Calculated properties

compound & space group & system & method & remark & result \\
\hline
Mg2Ag2AsP & P4mm & 3 + 3 superlattice & AM05 & - & computed band gap 0.00 eV \\
Rb4Zr6BCl18 & C2/m, monoclinic & - & r²SCAN+rVV10 & - & field gradient Vzz (Rb) -2.93 ×10²¹ V/m²; field gradient's asymmetry (Rb) 0.66; quadrupole coupling size (Rb) 9.45 MHz; highest NQR line (Rb) 5.06 MHz; field gradient Vzz (B) -0.035 ×10²¹ V/m²; field gradient's asymmetry (B) 0.78 \\
BaSrAu4 & P6/mmm, hexagonal & - & r2SCAN & - & states at the Fermi level 0.31 per eV per atom \\
ThHg2 & P63/mmc, hexagonal & - & r2SCAN & - & plasma frequency 1.75 eV; rms Fermi velocity 3.25 ×10⁵ m/s; resistivity times mean free path 67.1 ×10⁻¹⁶ Ω m²; lowest plasma frequency 1.42 eV; highest plasma frequency 1.90 eV; resistivity times mean free path along best axis 62.9 ×10⁻¹⁶ Ω m² \\
MgNi3In2 & P6/mmm, hexagonal & - & r2SCAN & metallic, and in good metals electrons carry most of the heat & bulk over shear modulus 2.24; longitudinal sound speed 4.91 km/s; transverse sound speed 2.60 km/s; mean sound speed 2.90 km/s; Debye temperature 338 K; minimum lattice thermal conductivity 0.86 W/(m K) \\
W2Fe3P & P63/mmc & - & PBEsol & - & energy of formation -0.30 eV/atom \\
PtSbSe & P213 & - & LDA & - & net moment 0.00 μB/atom \\
CuAuSn & I4/mmm, tetragonal & - & r2SCAN & - & rms displacement along one axis at 0 K (Cu) 0.056 Å; rms displacement along one axis at 0 K (Au) 0.037 Å; rms displacement along one axis at 0 K (Sn) 0.040 Å \\
MnS2 & P-3m1 & - & PBEsol+DMFT & - & largest lasting moment of a d shell in the paramagnet 2.908 μB; largest instantaneous moment of a d shell 3.181 μB \\
Ti2Pd5Pt & Pbam, orthorhombic & - & r2SCAN & - & mean Bader basin volume (Ti) 9.4 Å³; mean Bader basin volume (Pd) 16.2 Å³; mean Bader basin volume (Pt) 18.6 Å³ \\
InZrS2 & P3m1, trigonal & - & r²SCAN+rVV10 & - & states at the Fermi level 0.47 per eV per atom \\
La2RuSi2 & C2/m, monoclinic & - & r2SCAN & - & log moment slope with log volume 2.83; hydrostatic bulk modulus 63.8 GPa \\
C13H10ClNO3S & P-1, triclinic & - & r²SCAN+rVV10 & - & elastic constant (C24) 0.6 GPa; elastic constant (C25) -1.5 GPa; elastic constant (C26) 0.2 GPa; elastic constant (C34) -3.0 GPa; elastic constant (C35) -0.1 GPa; elastic constant (C36) -0.7 GPa \\
IrIn3 & P42/mnm, tetragonal & - & r²SCAN+rVV10 & - & energy of formation -0.25 eV/atom \\
V12CoGe3 & Pmmm, orthorhombic & - & r2SCAN & - & electrons per atom (filled shells, V 3d) 4.0; band centre from the Fermi level (filled shells, V 3d) -1.65 eV; electrons per atom (filled shells, Co 3d) 7.8; band centre from the Fermi level (filled shells, Co 3d) -2.39 eV; electrons per atom (filled shells, Ge 4s) 1.3; band centre from the Fermi level (filled shells, Ge 4s) -9.76 eV \\
L12 TiAl3 & Pm-3m, cubic & - & r2SCAN & - & volume 15.5 Å³/atom \\
CB4Cl6O & R3m, rhombohedral & under 1.5 GPa pressure & MS-B86bl & doubtful & hole mass (harmonic mean over directions) 7.207 m_e \\
defect chalcopyrite ZnGa2Te4 & I-4, tetragonal & T/K = 600 & r²SCAN+rVV10 & - & frequency below which heat is carried (50%) 33 cm-1; frequency below which heat is carried (90%) 67 cm-1 \\
La4Y5 & I4/mmm, tetragonal & - & r2SCAN & - & site moments (La) -0.07 μB \\
Pb2Cu2Cl7 & C2/m, monoclinic & - & r²SCAN+rVV10 & - & net moment 0.09 μB/atom \\
Na5CoO2Te & P4/mmm, tetragonal & - & r2SCAN & - & energy above hull 0.0 meV/atom; cohesive energy 3.24 eV/atom; density 3.02 g/cm³; formation energy with spin-orbit coupling -1.232 eV/atom \\
Mg5Ag2P4 & I-42m, tetragonal & - & r2SCAN & - & energy of formation -0.57 eV/atom \\
La3YO6 & R-3, rhombohedral & point defect Zr_Y, at (0, 0, 0), Wyckoff 3a & r²SCAN with HSE06 band edges & further charges may be stable & zero phonon line (hole capture at charge 0) 4.91 eV; relaxation energy (hole capture at charge 0) 0.91 eV; mean phonon energy (hole capture at charge 0) 64 meV; lower bound on the Huang Rhys factor (hole capture at charge 0) 14.1; classical barrier to nonradiative capture (hole capture at charge 0) 4.42 eV; emission peak if radiative (hole capture at charge 0) 4.00 eV \\
Sr2UZnO6 & Fm-3m, cubic & - & HSE06 & - & volume 14.0 Å³/atom \\